rev-vdW-DF2 run on Pb2SBr2 in Cmcm, No. 63, 2D slab, 2 layers finished: cleavage energy = 0.45 J/m2
r2SCAN with spin–orbit coupling run on Ni2Pt2Cu in Immm finished: magnetic anisotropy constant = 4.10 MJ/m³, magnetic anisotropy energy = 0.83 meV per magnetic atom, magnetic anisotropy field = 27 T, magnetic hardness parameter = 5.92, bound on the energy product = 29 kJ/m³, spin magnetisation = 0.38 T
DFT-r2SCAN run on Sc3O4 in I4/mmm, No. 139 finished: magnetic moment = 0.00 μB/atom
DFT-r2SCAN run on SrCuSi in I41md, No. 109 finished: lowest optical phonon at the zone centre (negative if imaginary) = 102.8 cm⁻¹
DFT-r2SCAN run on Dy2CuGe6 in Amm2, No. 38, (011) surface plane, top layer half a plane of Ge, then Ge and Ge finished: work function = 4.41 eV
DFT-r2SCAN run on skutterudite EuFe4P12 finished: band centre from the Fermi level (filled shells, P 3p) = -4.01 eV
r2SCAN+rVV10 run on Cs3IrBr7 in P4/mbm, No. 127 finished: mean Bader charge (Cs) = 0.85 e, mean Bader charge (Ir) = 0.86 e, mean Bader charge (Br) = -0.49 e
r2SCAN+rVV10 run on BiTaS4 in C2/m, No. 12 finished: formation energy = -0.75 eV/atom
DFT-r2SCAN run on La2Pt6Sn in C2/m, No. 12 finished: field gradient Vzz (La) = 4.01 ×10²¹ V/m², field gradient's asymmetry (La) = 0.37, quadrupole coupling size (La) = 20.0 MHz, highest NQR line (La) = 4.22 MHz, field gradient Vzz (Sn) = -11.7 ×10²¹ V/m², field gradient's asymmetry (Sn) = 0.13
DFT-r2SCAN run on Zr5Ge3 in P63/mcm, at 600 K finished: cubic forces at classical thermal displacements percent of harmonic = 18, four phonon percent of heat carrying phonons scattering = 11, tunnelling percent of conductivity = 5
DFT-r2SCAN run on CaCo2Ge2 in P4/nmm, No. 129 finished: nearest neighbours (Co–Ge) = 2.37 Å, nearest neighbours (Ca–Ge) = 3.11 Å
r2SCAN+rVV10 run on RaMgBiH in P3m1, No. 156 finished: electrons per atom (filled shells, Bi 6s) = 1.8, band centre from the valence band top (filled shells, Bi 6s) = -9.58 eV, electrons per atom (filled shells, Bi 6p) = 5.0, band centre from the valence band top (filled shells, Bi 6p) = -0.97 eV, electrons per atom (filled shells, H 1s) = 1.7, band centre from the valence band top (filled shells, H 1s) = -2.91 eV
DFT-r2SCAN run on Sr2Ag2CoO2Se2 in I4/mmm, No. 139 finished: volume = 18.2 Å³/atom
B3LYP run on double perovskite Sr2YbNbO6 (remark: of the electrons alone, at long wavelengths) finished: refractive index = 2.01, birefringence = 0.00773
r2SCAN+rVV10 run on Cmce CoGe2(201)/P-43m Cu3NbS4(110) interface finished: shortest distance across = 2.18 Å
r2SCAN shifted to the HSE06 gap run on Sr3Y(BO3)3 in R-3, No. 148 finished: refractive index at 589 nm (across c) = 1.72, refractive index at 589 nm (along c) = 1.74
r2SCAN+rVV10 run on Fm-3m Al(111)/C2/m NbAs2(001) interface, lattice match 4 finished: shortest distance across = 2.69 Å, contact potential = 0.0276 eV
HSE06 with spin–orbit coupling run on RbNaLi6Si2O8 in C2/m, No. 12, free holes (remark: The holes are so heavy that they may hop rather than move in bands, which the calculation assumes) finished: Seebeck coefficient at 900 K (doping 1e+18 per cm³) = 814 μV/K, Seebeck coefficient at 900 K (doping 1e+19 per cm³) = 616 μV/K, Seebeck coefficient at 900 K (doping 1e+20 per cm³) = 417 μV/K, Seebeck coefficient at 900 K (doping 1e+21 per cm³) = 220 μV/K
r2SCAN+rVV10 run on PbSnPoSe in R3m, No. 160 finished: electron mass (in the ab plane) = 0.15 m_e, electron mass (along c) = 0.11 m_e
DFT-r2SCAN run on Ca6AgAu in I4/mmm, No. 139 (remark: metallic, and in good metals electrons carry most of the heat) finished: bulk over shear modulus = 2.09, longitudinal sound speed = 3.52 km/s, transverse sound speed = 1.90 km/s, mean sound speed = 2.13 km/s, Debye temperature = 197 K, minimum lattice thermal conductivity = 0.40 W/(m K)
DFT-PBEsol run on BaAu2SnS2Se2 in C2, No. 5 finished: volume = 26.7 Å³/atom
MACE-MPA-0 (machine-learned potential) run on Ga7PAs6 in I-4m2, No. 119 finished: shear modulus (Hill average) = 35.58 GPa, Young's modulus (Hill average) = 90.79 GPa, elastic constant C11 = 124.1 GPa, elastic constant C12 = 29.16 GPa, elastic constant C13 = 52.14 GPa, elastic constant C33 = 92.81 GPa
DFT-r2SCAN run on MnO in R-3m, -2.4% biaxial strain in the (0001) plane finished: magnetic moment = 0.00 μB/atom
r2SCAN+rVV10 run on P4/nmm LaSF(001)/C2/m As2Te3(100) interface finished: work of separation = 0.319 J/m², shortest distance across = 3.38 Å, interface dipole = 0.349 eV